Computed values

LaPd6Sn in P4/mmm was studied in r²SCAN, where its electrons per atom (filled shells, La 5d) equals 2.2, its band centre from the Fermi level (filled shells, La 5d) equals -2.98 eV, its electrons per atom (filled shells, La 4f) equals 0.3, its band centre from the Fermi level (filled shells, La 4f) equals -2.54 eV, its electrons per atom (filled shells, Pd 4d) equals 9.3 and its band centre from the Fermi level (filled shells, Pd 4d) equals -2.84 eV.
Within HSE06, Pb2I3Br in P63mc is found to have a calculated least direct gap of 2.96 eV, a calculated band gap with spin-orbit coupling of 2.15 eV and a calculated least direct gap with spin-orbit coupling of 2.15 eV.
Rb2KBP2 in C2/c was studied in r2SCAN+rVV10, where its energy above hull equals 9 meV/atom, its cohesive energy equals 3.20 eV/atom and its density equals 2.55 g/cm³.
Within LDA, Cs2GeBr4ClI in I4mm is found to have a calculated band gap of 0.46 eV.
hexagonal antiperovskite Ba3SbN in P63/mmc (at 300 K) was studied in r2SCAN+rVV10, where its lattice thermal conductivity within one 100 nm grain (a) equals 0.70 W/(m K), its lattice thermal conductivity within one 100 nm grain (b) equals 0.70 W/(m K) and its lattice thermal conductivity within one 100 nm grain (c) equals 2.4 W/(m K).
TbMoB4 in Pbam was studied in r²SCAN (remark: 4f levels left out), where its energy above hull equals 0.0 meV/atom and its density equals 7.76 g/cm³.
Within r2SCAN + spin-orbit coupling, conduction electrons in BaAl4S7 in Pmn21 is found to have a highest power factor over relaxation time (600 K) of 23 ×10¹⁰ W/(m K² s) and a highest power factor over relaxation time (900 K) of 37 ×10¹⁰ W/(m K² s).
NdCuSb2 in P4/nmm was studied in r²SCAN, where its nearest neighbours (Cu–Sb) equals 2.65 Å, its nearest neighbours (Sb–Sb) equals 3.05 Å and its nearest neighbours (Nd–Sb) equals 3.24 Å.
VMo7 in R-3m was studied in r²SCAN, where its interband ε2 (0.5 eV) equals 29, its interband ε2 (0.75 eV) equals 24, its interband ε2 (1 eV) equals 27, its interband ε2 (1.25 eV) equals 31, its interband ε2 (1.5 eV) equals 34 and its interband ε2 (2 eV) equals 28.
Holes in the valence band of Mg6Bi2PN in Fm-3m was studied in r2SCAN + spin-orbit coupling (remark: The undoped crystal's own electrons and holes change the coefficient by 10 μV/K or more up to 10¹⁸ per cm³ at 600 K and up to 10¹⁹ at 900 K, and the second set's often at heavier doping and lower temperature too. Those values hang on the gap, and on giving electrons and holes the same relaxation time. r2SCAN usually makes a gap too narrow. HSE06 gives these bands a gap of 0.61 eV), where its highest power factor over relaxation time (with a coefficient of at least 100 microvolt per K, 300 K) equals 4.5 ×10¹⁰ W/(m K² s) and its highest power factor over relaxation time (with a coefficient of at least 100 microvolt per K, 600 K) equals 12 ×10¹⁰ W/(m K² s).
Co2CuIn2 in I4/mmm (+2.4% axial strain along [100] at fixed cross-section) was studied in PBEsol+DMFT, where its calculated band gap equals 0.00 eV.
Within MACE-MPA-0 (machine-learned potential), Sr2RuAlO6 in Fm-3m (remark: not the ground state) is found to have a volume of 11.8 Å³ per atom.
Within HSE06 + spin-orbit coupling, a Si/Si1−xGex (x = 0.8125) heterostructure on Si0.75Ge0.25(001) is found to have an electron barrier from the first layer into the second of 0.455 eV, a hole barrier from the first layer into the second of -0.725 eV, a calculated first layer's gap of 0.961 eV and a calculated second layer's gap of 0.692 eV.
KNb2Fe4P4 in I4/mmm was studied in r²SCAN, where its largest atomic moment equals 2.45 μB, its magnetisation equals 0.00 T, its size of the spin polarisation at Fermi level equals 0.00 % and its lead of parallel spins over the best other order equals -28 meV per magnetic atom.
Within r2SCAN+rVV10 with HSE06 band edges, Cu2SnS3(010) (Cc) on top of Ga2Se3(010) (Cc) is found to have a valence offset (film less substrate) of 0.90 eV and a conduction offset (film less substrate) of -0.55 eV.
ZrO2(110) (Pca21) on top of Ag2O3(010) (Fdd2) was studied in r2SCAN+rVV10 with HSE06 band edges, where its valence offset (film less substrate) equals -0.374 eV and its conduction offset (film less substrate) equals 3.43 eV.
Within r²SCAN, BaNd2O4 in Pnma is found to have a formation energy of -3.41 eV per atom.
Within HSE06+D3(BJ), AlSiS in R-3m (at 1 GPa) is found to have a calculated smallest direct gap of 2.321 eV.
Ba2CdTe3 in Pnma was studied in r2SCAN+rVV10, where its field gradient Vzz (Cd) equals -1.30 ×10²¹ V/m² and its field gradient's asymmetry (Cd) equals 0.64.
Within r²SCAN, SrAgTe2 in P4/nmm is found to have a bulk modulus of 38 GPa.
Within HSE06, S at the C position paired with P at the Si position in 4H-SiC is found to have a binding energy (positive if they attract) (P_Si(+1) + S_C(+2) → P_Si–S_C(+3)) of -1.39 eV, a binding energy (positive if they attract) (P_Si(+1) + S_C(+1) → P_Si–S_C(+2)) of -0.16 eV and a binding energy (positive if they attract) (P_Si(+1) + S_C(0) → P_Si–S_C(+1)) of 1.22 eV.
BaCu2Sb2Se6 in P-1 was studied in r2SCAN+rVV10, where its elastic constant (C24) equals -5.8 GPa, its elastic constant (C25) equals 0.4 GPa, its elastic constant (C26) equals 7.4 GPa, its elastic constant (C34) equals -2.3 GPa, its elastic constant (C35) equals -5.8 GPa and its elastic constant (C36) equals 2.7 GPa.
SnPt2Se6 in C2/m was studied in HSE06+D3(BJ), where its calculated band gap equals 0.97 eV.
Al0.5625Ga0.4375As/Hg0.5Zn0.5S on Al0.5625Ga0.4375As(110) was studied in HSE06 + spin-orbit coupling (remark: this method failed a lab check: barrier for electrons), where its electron barrier from the first layer into the second equals -1.170 eV.